Calculated properties

* MnH2 [P4_2/mnm, No. 136]: r²SCAN unit cell volume (Z = 2) 44.52 Å³
* Li<sub>2</sub>IrReO<sub>6</sub> [R3]: GGA-PBEsol unit cell volume (hexagonal axes, 30 atoms) 295.6 Å³, volume per atom 9.853 Å³
* Fe<sub>3</sub>AlSi<sub>2</sub> [P-3m1]: r²SCAN unit cell volume (6 atoms) 62.94 Å³
* BeScAlS<sub>4</sub> [Pnma]: r2SCANh unit cell volume 562.5 Å³, number of atoms in the cell 28, volume per atom 20.09 Å³
* CuC<sub>4</sub>N<sub>6</sub> [P4<sub>2</sub>/mnm]: r2SCAN+rVV10 unit cell volume (22 atoms) 327.4 Å³, volume per atom 14.88 Å³
* HfTiS4 [P21]: r²SCAN unit cell volume 228.0 Å³, number of formula units Z 2
* A15 Mo<sub>3</sub>Pt: SevenNet-0 (machine-learned potential) unit cell volume 126.5 Å³, number of atoms in the cell 8
* Ag3PS4 [I-42m]: r²SCAN unit cell volume 346.0 Å³, number of atoms in the cell 16, volume per atom 21.62 Å³
* V<sub>4</sub>Zn<sub>5</sub> [I4/mmm]: LDA unit cell volume 229.9 Å³, number of atoms in the cell 18, volume per atom 12.77 Å³
* BeH<sub>2</sub> [I-42d]: BEEF-vdW unit cell volume (Z = 4) 104.6 Å³
* Zr<sub>3</sub>C<sub>2</sub> [Immm]: BEEF-vdW unit cell volume (Z = 2) 157.1 Å³
* Li<sub>4</sub>Ga<sub>2</sub>AlInO<sub>8</sub> [C2]: GGA-PBE unit cell volume 381.3 Å³, number of formula units Z 2
* Ba<sub>2</sub>BiTaO<sub>6</sub> [Pmm2]: r2SCAN+rVV10 unit cell volume (Z = 1) 173.1 Å³, volume per atom 17.31 Å³
* Ti<sub>2</sub>NiAg [P4mm]: PET-OMat-S (machine-learned potential) unit cell volume (Z = 1) 61.45 Å³
* Ta<sub>5</sub>Al<sub>2</sub>C<sub>3</sub> [R-3m]: PET-OMat-S (machine-learned potential) unit cell volume (hexagonal axes) 416.5 Å³, number of atoms in the cell 30
* CoNbO<sub>4</sub> [C2/m]: r2SCAN+rVV10 unit cell volume 279.1 Å³, number of formula units Z 4
* NiAgIn<sub>4</sub> [P4/mmm]: GGA-PBEsol unit cell volume (6 atoms) 127.1 Å³, volume per atom 21.19 Å³
* LaYMo2B2N2 [P4mm]: revTPSS unit cell volume (8 atoms) 110.4 Å³
* YPdZnGe<sub>2</sub> [I-4m2]: GGA-PBEsol unit cell volume 175.6 Å³, number of atoms in the cell 10
* Gd<sub>2</sub>Ir<sub>2</sub>CuSi<sub>3</sub> [Amm2]: r²SCAN unit cell volume 279.4 Å³, number of formula units Z 2
* InScAl<sub>2</sub>N<sub>4</sub> [I-4m2]: MACE-MPA-0 (machine-learned potential) unit cell volume 168.0 Å³, number of formula units Z 2, volume per atom 10.50 Å³
* RbMnN<sub>2</sub> [Cmce]: r²SCAN unit cell volume 544.6 Å³, number of atoms in the cell 32, volume per atom 17.02 Å³
* Ba<sub>4</sub>B<sub>2</sub>O<sub>6</sub>BrCl [P3m1]: r2SCAN+D3(BJ)-ATM unit cell volume 284.2 Å³, number of atoms in the cell 14, volume per atom 20.30 Å³
* Y<sub>2</sub>Ir<sub>2</sub>Zn [Immm]: r²SCAN unit cell volume (10 atoms) 199.3 Å³
* Cr<sub>4</sub>Ni [Fmmm]: MEAM (force field) unit cell volume 234.7 Å³, number of atoms in the cell 20
* C4N4Te4 [C2/m]: HSE06+D3 unit cell volume 435.4 Å³, number of formula units Z 2, volume per atom 18.14 Å³
* Li<sub>4</sub>CaHgSn<sub>2</sub> [R-3m]: r2SCAN+D3(BJ) unit cell volume (hexagonal axes) 478.5 Å³, number of formula units Z 3, volume per atom 19.94 Å³
* Hg7S3SeTe3 [R3m]: Stillinger-Weber (force field) unit cell volume (hexagonal axes) 1213 Å³, number of atoms in the cell 42, volume per atom 28.89 Å³
* MgZnS<sub>2</sub> [Pna2<sub>1</sub>]: r²SCAN unit cell volume 338.1 Å³, number of formula units Z 4
* InGaAlSb<sub>3</sub> [P3m1]: PET-OMat-S+D3(BJ) (machine-learned potential) unit cell volume 185.6 Å³, number of atoms in the cell 6
* BeP<sub>2</sub>O<sub>6</sub> [I-42m]: r2SCAN+rVV10 unit cell volume (Z = 4) 542.2 Å³
* TlCrSn<sub>2</sub>S<sub>6</sub> [P-31m]: r2SCAN+rVV10 unit cell volume (10 atoms) 265.9 Å³